DFT results

With r²SCAN with HSE06 band edges, we obtain for Br on Se's site in marcasite-type FeSe2 [Pnnm] a zero phonon line (hole capture at charge 0) of 0.86 eV, a relaxation energy (hole capture at charge 0) of 0.14 eV, a mean phonon energy (hole capture at charge 0) of 29 meV, a lower bound on the Huang Rhys factor (hole capture at charge 0) of 4.9, a classical barrier to nonradiative capture (hole capture at charge 0) of 0.89 eV and an emission peak if radiative (hole capture at charge 0) of 0.71 eV.